Simulation summary

compound  space group  case  method  result
FeCo7  P4/mmm, tetragonal  -  r2SCAN meta-GGA  volume dependence of the magnetic moment, ∂ln m/∂ln V 0.38; K 210 GPa
Ba12RhAu6  R-3  -  r2SCAN meta-GGA  density of states at the Fermi level 0.61 per eV per atom
HfTa3C4  Cmmm  (201) surface  r2SCAN meta-GGA  E_vac − E_F 3.37 eV
KCo2Al8Si  Cmmm  (110) surface, no spin  r2SCAN meta-GGA  specific surface energy 1.21 J/m2